Simulation summary

Cu₃MnO₄ (#58) by r²SCAN => cell volume V (16 atoms) 175.5 Å³
ZrCu2Zn (Fm-3m) by r2SCAN+rVV10 => conventional cell volume (Z = 4) 231.0 Å³, volume per atom 14.44 Å³
CuMg2GaSe4 (I-42m) by r²SCAN => unit cell volume 384.2 Å³, number of atoms in the cell 16
F₆GePb (#148) by PBE0 => unit cell volume (hexagonal axes) 416.6 Å³, number of formula units Z 3
BaPb₃ (#166) by r²SCAN => unit cell volume (hexagonal axes, 36 atoms) 1236 Å³, volume per atom 34.32 Å³
As₄BeFe₂Na₄ (#121) by r2SCAN+rVV10 => unit-cell volume 435.6 Å³, number of atoms in the cell 22, volume per atom 19.80 Å³
AuCaNi (#74) by r²SCAN => volume of the unit cell 215.3 Å³, number of formula units Z 4
TiHf2NbSi4 (Pmmm) by PET-OMat-S (machine-learned potential) => volume of the unit cell 132.4 Å³, number of atoms in the cell 8
Mg₃₁O₄₀RuZn₈ (#65) by r²SCAN => unit cell volume 1506 Å³, number of formula units Z 2, volume per atom 9.410 Å³
Hf₃Se₁₀Zr₂ (#164) by MACE-MPA-0+D3(BJ) (machine-learned potential) => unit-cell volume 362.3 Å³, number of formula units Z 1, volume per atom 24.15 Å³
AgBr₉Cs₃Pb₂ (#164) by r2SCAN+rVV10 => volume of the conventional unit cell (15 atoms) 549.3 Å³, volume per atom 36.62 Å³
In2Al2AsSb3 (P-4m2) by GGA-PBEsol => volume of the unit cell (8 atoms) 241.6 Å³, volume per atom 30.20 Å³
niobium dioxyfluoride (#123) by r²SCAN => cell volume V 60.68 Å³, number of atoms in the cell 4
niobium carbide (#216) by GGA-PBE => cell volume (8 atoms) 112.6 Å³
BaSrC2O6 (Pm) by LDA => cell volume V 136.2 Å³, number of formula units Z 1
barium peroxide (#205) by PET-MAD-S 1.6 (machine-learned potential) => volume of the conventional unit cell (12 atoms) 229.2 Å³